DFT results

Task: estimate the r2SCAN result for LuSc5Se4O4 (P-1, no. 2).
Answer: volume of the conventional unit cell 239.7 Å³ and number of formula units Z 1

Task: estimate the r2SCAN result for GdTaRu2 (Fm-3m, no. 225).
Answer: unit cell volume 279.4 Å³ and number of atoms in the cell 16

Q: What does r2SCAN give for Sc6Sn2C (Fm-3m, no. 225)?
A: The volume of the unit cell is 741.8 Å³ and the number of atoms in the cell is 36.

Q: What does r²SCAN+rVV10 give for MgZnO2 (I4_1/amd, no. 141)?
A: The unit cell volume (16 atoms) is 151.0 Å³.